Calculated properties

compound  space group  case  functional  remark  result  experiment
Mg3PdZn2  P4/mmm  -  r²SCAN  -  principal EFG component Vzz at the Pd site 0.81 ×10²¹ V/m²; (Vxx − Vyy)/Vzz at the Pd site 0.00; magnitude of the Pd quadrupole coupling constant 12.9 MHz; highest-frequency Pd NQR line 3.88 MHz; principal EFG component Vzz at the Zn site -0.65 ×10²¹ V/m²; (Vxx − Vyy)/Vzz at the Zn site 0.00  -
ZrNb2Ti3Ge2Si  Amm2  (010) plane strained biaxially by +1.2%  r²SCAN  -  unit cell dimension a 3.703 angstrom; b 11.88 angstrom; unit-cell edge length c 6.961 angstrom; theoretical density 6.440 g cm⁻³; ⟨dNN⟩ 2.625 angstrom; smallest first-neighbour distance of germanium 2.602 angstrom  -
ZnInGaSe3Te  P1  uniaxial strain ε = -1.2% along [100]  PBEsol+D3(BJ)  -  me* 0.13 m_0  -
CaAgIn  I4/mmm  -  r²SCAN  -  formation energy per atom -0.4 eV per atom  -
cubic CeP2O7  -  -  r2SCAN+U  -  compression modulus 102 GPa  -
SnS  P-1  hole-type charge carriers  r2SCAN + spin-orbit coupling  The undoped crystal's own electrons and holes change the coefficient by 10 μV/K or more up to 10¹⁸ per cm³ at 900 K, and the second set's often at heavier doping and lower temperature too. Those values hang on the gap, and on giving electrons and holes the same relaxation time. r2SCAN usually makes a gap too narrow. HSE06 gives these bands a gap of 0.99 eV  max. power factor/τ (T = 300 K) 7.2 ×10¹⁰ W/(m K² s); max. power factor/τ (T = 600 K) 20 ×10¹⁰ W/(m K² s); max. power factor/τ (T = 900 K) 33 ×10¹⁰ W/(m K² s)  -
La5Co2Sb  I4/mcm  -  r²SCAN  -  calculated E_gap with SO coupling 0.00 eV  -
pyrophanite (MnTiO3)  R-3  -  HSE06, on the structure from r2SCAN+U, of the electrons alone, at long wavelengths  -  optical anisotropy Δn 0.175; RI 2.248  size of the birefringence 0.27 (pyrophanite, at 589 nm), refractive index 2.481 (at 589 nm, middle principal value)
Np2S5  P42/nmc  -  PET-OMat-S (machine-learned potential)  -  elastic stiffness coefficient c44 22.72 GPa; Poisson's ratio (Voigt–Reuss–Hill average) 0.319; longitudinal sound velocity vl (polycrystalline) 3.962 km/s; isotropic aggregate VS 2.042 km/s; ΘD (elastic) 253.1 K  -
CrAg8  I4/mmm  -  r²SCAN  -  mean Bader basin volume V_Bader of Cr 13.3 Å3; mean Bader basin volume V_Bader of Ag 17.7 Å3  -
HgZnSe2  I-42d  -  r2SCAN + spin-orbit coupling  The undoped crystal's own electrons and holes change the coefficient by 10 μV/K or more up to 10¹⁸ per cm³ at 600 K and up to 10¹⁹ at 900 K, and the second set's often at heavier doping and lower temperature too. Those values, of which some even have their sign reversed, hang on the gap, and on giving electrons and holes the same relaxation time. r2SCAN usually makes a gap too narrow. HSE06 gives these bands a gap of 0.92 eV  undoped Seebeck coefficient at room temperature -558 uV/K; undoped Seebeck coefficient at 600 K -271 uV/K; undoped Seebeck coefficient at 900 K -179 uV/K  -
NbCo3  R-3m  -  r²SCAN  -  Bader partial charge averaged over Nb sites 1.21 e; Bader partial charge averaged over Co sites -0.40 e  -
Ca4AsSbO  I4mm  +1.6% biaxial strain in the (100) plane, other dimensions held  LDA  -  min. optical phonon freq. at Γ (imag. as negative) 87.19 cm^-1  -
Mg4TiNb3N8  R-3m  -  r²SCAN  -  C11 487 GPa; C12 114 GPa; C13 94.9 GPa; C33 435 GPa; C44 128 GPa; C14 1.7 GPa  -
CuCoCr4S8  F-43m  -  r²SCAN  -  wavelength of the dip in reflectivity 680 nm; dip reflectivity R_dip 24 %  -
C11H15CuN3O5  P-1  -  r2SCAN+rVV10  -  formation energy per atom -0.4 eV per atom  -
Sb2S3  C2/m  Mg atom occupying a Sb lattice site, 4i Wyckoff site with reduced coordinates (0.25, 0, 0.68)  r2SCAN+rVV10 with HSE06 band edges  -  (0/-) defect level above the top of the valence band 0.02 eV; (0/-) defect level below the bottom of the conduction band 1.75 eV  -
Ba7Sn3O2  Cmmm  -  HSE  -  calculated energy band gap 0.0 eV  -
Li2CaCeBr8  P-1  -  r2SCAN+rVV10  -  magnitude of the Ca quadrupole coupling constant 2.02 MHz; highest-frequency Ca NQR line 0.411 MHz; principal EFG component Vzz at the Ce site 8.56 ×10²¹ V/m²; (Vxx − Vyy)/Vzz at the Ce site 0.55  -
Y8NiSe4S3  R-3m  -  r²SCAN  -  resistivity–mean free path product along the worst axis 39.1 ×10⁻¹⁶ Ω m²  -
V2NbSi2  P4/mbm  at the lattice parameters of Ti2NbSi2  HSE12  -  calculated energy band gap 0.0 eV  -
Ba2SrY2Cu2PtO10  C2/m  -  r²SCAN  -  one-dimensional r.m.s. amplitude of vibration of barium atoms at 0 K 0.038 angstrom; one-dimensional r.m.s. amplitude of vibration of strontium atoms at 0 K 0.040 angstrom; one-dimensional r.m.s. amplitude of vibration of yttrium atoms at 0 K 0.034 angstrom; one-dimensional r.m.s. amplitude of vibration of copper atoms at 0 K 0.039 angstrom; one-dimensional r.m.s. amplitude of vibration of platinum atoms at 0 K 0.026 angstrom; one-dimensional r.m.s. amplitude of vibration of oxygen atoms at 0 K 0.058 angstrom  -
Sc4AgAl3  I4/mmm  -  HSE  -  min. optical phonon freq. at Γ (imag. as negative) 62.80 cm^-1  -
Sc2NiCu2  I4/mmm  -  RPA@r2SCAN  -  formation energy per atom -0.4 eV per atom  -
Sc3Fe2  P4132  -  r²SCAN  -  largest site-resolved magnetic moment 2.78 μB; Js 0.31 T; spin polarization ratio at the Fermi energy (absolute value) 19 %; lowest energy among non-FM spin configurations, referenced to FM 50 meV per magnetic atom  -
In12(NF6)(PF6)11  P-3m1  -  r²SCAN  -  magnetization M 0.0 μB per atom  -
BaMg2Ga6  Immm  -  r²SCAN  -  5d-projected local density of states at the Fermi level per eV per barium atom 0.26; 4s-projected local density of states at the Fermi level per eV per gallium atom 0.030; 4p-projected local density of states at the Fermi level per eV per gallium atom 0.32  -
Li2CaCdCl6  R3  -  r2SCAN shifted to the HSE06 gap  -  ordinary-ray index of refraction at a wavelength of 589 nm 1.77; n (E ∥ c, λ = 589 nm) 1.76  -
Ba2NiPo3O12  R-3m  -  r²SCAN  -  cell volume per atom 16 A^3/atom  -
orthorhombic InS(010) with a SiO2(100) [I-42d] overlayer  -  -  r2SCAN+rVV10  -  minimum atom–atom distance between film and substrate 2.04 angstrom  -
Cs3Y2Br9  R-3c  (10-11) facet, terminated by Br (out of CsBr2) over Br, CsBr (out of CsBr2) and Y  r2SCAN+rVV10  -  mean of the two principal surface stresses (tension positive) 0.1 N/m  -
Fe6RhPt  P4/mmm  -  r²SCAN  -  magnetization M 2.4 μB per atom  -